{"compound": "Ba2B6O11", "space_group": "Fdd2, no. 43", "method": "r²SCAN", "volume of the unit cell (Z = 8) [Å³]": 1658}
{"compound": "MgZn3S4", "space_group": "Pmn2_1, no. 31", "method": "SevenNet-l3i5+D3(BJ) (machine-learned potential)", "volume of the unit cell [Å³]": 322.7, "number of formula units Z": 2}
{"compound": "α-Bi2Mo3O12", "method": "HSE", "volume of the unit cell (68 atoms) [Å³]": 989.4, "volume per atom [Å³]": 14.55}
{"compound": "CaNi5", "space_group": "P6/mmm, no. 191", "method": "GGA-PBEsol", "volume of the unit cell (Z = 1) [Å³]": 79.18, "volume per atom [Å³]": 13.20}
{"compound": "η-Hf3N2", "space_group": "R-3m, no. 166", "method": "r²SCAN", "volume of the unit cell (hexagonal axes) [Å³]": 207.9, "number of atoms in the cell": 15}
{"compound": "WMoO6", "space_group": "P4cc", "method": "GGA-PBE", "volume of the unit cell [Å³]": 223.4, "number of formula units Z": 2}
{"compound": "PdSi2", "space_group": "I4/mcm, no. 140", "method": "GGA-PBEsol", "volume of the unit cell [Å³]": 175.9, "number of atoms in the cell": 12}
{"compound": "Pb3Cd2S5", "space_group": "R-3m, no. 166", "method": "r²SCAN", "volume of the unit cell (hexagonal axes) [Å³]": 718.3, "number of formula units Z": 3, "volume per atom [Å³]": 23.94}
{"compound": "Zn4ReGa", "space_group": "F-43m", "method": "AM05", "volume of the unit cell [Å³]": 330.3, "number of atoms in the cell": 24}
{"compound": "MgHg2Zn3Se6", "space_group": "P3m1, no. 156", "method": "DFT-LDA", "volume of the unit cell (12 atoms) [Å³]": 292.7}
{"compound": "ZrGe2SiO8", "space_group": "C2, no. 5", "method": "GGA-PBEsol", "volume of the unit cell (24 atoms) [Å³]": 406.1}
{"compound": "Sc4PtSi", "space_group": "P2_1/m, no. 11", "method": "r²SCAN", "volume of the unit cell (Z = 2) [Å³]": 245.0, "volume per atom [Å³]": 20.42}
{"compound": "Sc5TiIn2N2", "space_group": "I4/mmm, no. 139", "method": "GGA-PBEsol", "volume of the unit cell (Z = 2) [Å³]": 334.4}
{"compound": "Ba2P", "space_group": "I4/mmm", "method": "r2SCAN+rVV10", "volume of the unit cell (12 atoms) [Å³]": 452.6}
{"compound": "CdVO2S", "space_group": "P4/mmm, no. 123", "method": "GGA-PBE", "volume of the unit cell (Z = 1) [Å³]": 71.66, "volume per atom [Å³]": 14.33}
{"compound": "TiAl", "space_group": "P-3m1", "method": "PET-OMAD-S (machine-learned potential)", "volume of the unit cell (Z = 2) [Å³]": 65.56, "volume per atom [Å³]": 16.39}
{"compound": "Co2ZnGe2", "space_group": "P-3m1, no. 164", "method": "r²SCAN", "volume of the unit cell [Å³]": 66.00, "number of formula units Z": 1}
{"compound": "Zr5Ga4", "space_group": "P63/mcm", "method": "r²SCAN", "volume of the unit cell [Å³]": 349.4, "number of formula units Z": 2}
{"compound": "Zn7SeS5Te", "space_group": "Cm, no. 8", "method": "PET-OMAD-S (machine-learned potential)", "volume of the unit cell [Å³]": 580.9, "number of formula units Z": 2}
{"compound": "AuZnGa", "space_group": "P-62m", "method": "PET-OMat-S (machine-learned potential)", "volume of the unit cell (9 atoms) [Å³]": 155.9}
{"compound": "In4AlP4As", "space_group": "Imm2", "method": "PET-OMAD-S (machine-learned potential)", "volume of the unit cell [Å³]": 497.0, "number of formula units Z": 2, "volume per atom [Å³]": 24.85}
{"compound": "Zr3TiC2Sn2", "space_group": "P3m1, no. 156", "method": "SOGGA11", "volume of the unit cell [Å³]": 142.1, "number of formula units Z": 1}
{"compound": "TaN", "space_group": "P-62m, no. 189", "method": "HISS", "volume of the unit cell (6 atoms) [Å³]": 66.90, "volume per atom [Å³]": 11.15}
{"compound": "Ta7NbMo4", "space_group": "I4/mmm, no. 139", "method": "GGA-PBEsol", "volume of the unit cell [Å³]": 402.3, "number of formula units Z": 2, "volume per atom [Å³]": 16.76}
{"compound": "CsPO3", "space_group": "P2_1/c, no. 14", "method": "r2SCAN+rVV10", "volume of the unit cell [Å³]": 361.2, "number of atoms in the cell": 20}
{"compound": "BaMg2As2", "space_group": "C2/m, no. 12", "method": "GGA-PBEsol", "volume of the unit cell (Z = 2) [Å³]": 264.2}
{"compound": "Li3Tb2YSe6", "space_group": "C2/m, no. 12", "method": "r²SCAN", "volume of the unit cell (Z = 2) [Å³]": 559.2}
{"compound": "ZnYPd2", "space_group": "P4/mmm, no. 123", "method": "TM", "volume of the unit cell (4 atoms) [Å³]": 69.30, "volume per atom [Å³]": 17.32}
{"compound": "ordered WS1.5Se0.5", "space_group": "Pmn2_1, no. 31", "method": "PBE+D3(BJ)", "volume of the unit cell [Å³]": 216.7, "number of atoms in the cell": 12}
{"compound": "perovskite KNiF3", "method": "revPBE", "volume of the unit cell [Å³]": 70.15, "number of atoms in the cell": 5}
{"compound": "Nb2CSeTe", "space_group": "Cm, no. 8", "method": "r2SCAN+D3(BJ)", "volume of the unit cell (10 atoms) [Å³]": 183.2, "volume per atom [Å³]": 18.32}
{"compound": "Li2MgTi3O8", "space_group": "R-3m, no. 166", "method": "r²SCAN", "volume of the unit cell (hexagonal axes) [Å³]": 441.8, "number of atoms in the cell": 42}